Calculated properties

r²SCAN gives BaGa$_2$B$_2$O$_7$ (Cmcm) (evaluated at temperature T = 600 K) a median mean free path of heat-carrying phonons of 13 nm, a median v$_g$ (heat carriers) of 2.7 km/s and a median phonon lifetime (heat-carrying modes) of 4.4 ps.